Ni3In2Ga intermetallic (P-6m2) by r2SCAN -> enthalpy of formation -0.27 eV/atom
tungsten trioxide (Ima2) by r²SCAN+U -> enthalpy of formation -2.18 eV/atom; vs measured: WO3 (P21/c): formation enthalpy = -201.45 kcal/mol (298 K, yellow form)